Calculated properties

Formula  Theory  Cell volume V (12 atoms) [Å³]  Volume per atom [Å³]
wolframite-type TaScO₄  DFT (PBE)  143.6  11.97